Compound; Space group; Functional; Result
NaMgSb; F-43m; PBEsol; "unit cell volume 331.4 Å³; number of atoms in the cell 12; volume per atom 27.62 Å³"
Cs2PbCl6; Fm-3m; r²SCAN+rVV10; "cell volume V (Z = 4) 1113 Å³; volume per atom 30.92 Å³"
InHf2SbTe2; P-4m2; r²SCAN+rVV10; "cell volume 142.5 Å³; number of formula units Z 1"
cobalt palladium hafnium germanide Co3Pd3HfGe4; Pm; r2SCAN; "volume of the unit cell 157.9 Å³; number of atoms in the cell 11"
Mg3ZnO4; Pm-3m; PBE+D3; "unit cell volume 77.84 Å³; number of formula units Z 1"
silver bromide AgBr4; R-3m; vdW-DF3-opt2; unit cell volume (hexagonal axes, Z = 3) 448.5 Å³
barium niobium sulfide BaNb3S6; P-62m; r2SCAN; unit-cell volume (10 atoms) 232.4 Å³
calcium cadmium oxide CaCdO2; P4/nmm; PBEsol; unit-cell volume (8 atoms) 105.5 Å³
MgSb2O6; P-31m; HSE06; "unit-cell volume 105.2 Å³; number of atoms in the cell 9"
sodium ruthenium niobium oxide Na2RuNbO6; P2_1/c; r²SCAN+rVV10; "volume of the conventional unit cell 223.0 Å³; number of formula units Z 2; volume per atom 11.15 Å³"
Ag2TeF6; P42/mnm; r²SCAN+rVV10; volume of the conventional unit cell (18 atoms) 301.9 Å³
Y3LiNiCuAl3; P-6; MS0; "cell volume V 175.1 Å³; number of formula units Z 1"